Simulation summary

Compound & Symmetry & System & Method & Remark & Result \\
\hline
MnZn6Ga6 intermetallic & C2/m, No. 12 & - & v2-sregTM & - & density of states within about 0.4 eV of the Fermi energy 0.403 states/eV per atom; spin polarization ratio near the Fermi energy -23.10 %; maximum site-projected spin moment 2.882 μ_B \\
Cu2MoSe4 & P-42m & at 300 K & r2SCAN+rVV10 & - & third- to second-order force ratio F3/F2 in percent at classical thermal displacements 18; four-phonon scattering as a percentage of all scattering of heat-carrying phonons 11; coherences' conductivity κC as a percentage of total lattice thermal conductivity 2 \\
calcium promethium uranium arsenide (Ca3Pm2UAs6) & C2/m, No. 12 & - & HSE & 4f levels left out & computed minimum direct energy gap 1.13 eV; computed Eg (with SOC) 1.02 eV; computed minimum vertical band gap in the presence of SOC 1.03 eV \\
Dy3NiSi2 & Pnma & - & r²SCAN & - & Drude plasma frequency 1.41 eV; root mean square (RMS) electron velocity on the Fermi surface 2.03 ×10⁵ m/s; ρ0λ product 54.8 ×10⁻¹⁶ Ω m²; minimum plasma frequency 1.20 eV; Drude plasma energy (maximum over directions) 1.74 eV; product of resistivity and electron mean free path along the most favourable axis 36.6 ×10⁻¹⁶ Ω m² \\
NbRuPtGa intermetallic & I-4m2, No. 119 & - & r²SCAN & - & real permittivity ε′ at 633 nm 13; imaginary part of the relative permittivity at 633 nm 26 \\
Sc5Co4Zn & P4/mmm & - & r²SCAN & - & Sc 3d electron count per atom (filled states) 2.0; centre of gravity of the occupied Sc 3d states with respect to the Fermi energy -1.63 eV; Co 3d electron count per atom (filled states) 7.9; centre of gravity of the occupied Co 3d states with respect to the Fermi energy -1.67 eV; Zn 3d electron count per atom (filled states) 9.9; centre of gravity of the occupied Zn 3d states with respect to the Fermi energy -7.24 eV \\
CuPO3F & P-1, No. 2 & - & r²SCAN & - & average Cu Bader charge 1.33 e; average P Bader charge 3.90 e; average O Bader charge -1.47 e; average F Bader charge -0.83 e \\
copper gold antimonide (CuAuSb3) & P-6c2, No. 188 & - & r²SCAN & - & elastic shear modulus 19.9 GPa; tensile modulus 54.9 GPa; transverse contraction ratio 0.38; theoretical density 9.19 g/cm^3; modulus of hydrostatic compression 71.6 GPa; elastic anisotropy (universal index) 0.32 \\
SrAsS3 & P1 & - & r2SCAN+rVV10 & - & modulus of hydrostatic compression 22.8 GPa \\
CaTi2O5 & Pbam & holes & r2SCAN with spin–orbit coupling & - & peak τ-scaled power factor σS²/τ at 300 K 27 ×10¹⁰ W/(m K² s) \\
melilite-type Ca2ZnGe2O7 & - & - & r²SCAN & - & formation energy -2.4 eV per atom \\
lead zirconium oxide (PbZrO3) & Cm, No. 8 & holes & r2SCAN with spin–orbit coupling & - & thermopower at 300 K for a doping level of 1e+18 cm⁻³ 504 μV K⁻¹; thermopower at 300 K for a doping level of 1e+19 cm⁻³ 312 μV K⁻¹; thermopower at 300 K for a doping level of 1e+20 cm⁻³ 156 μV K⁻¹; thermopower at 300 K for a doping level of 1e+21 cm⁻³ 63 μV K⁻¹ \\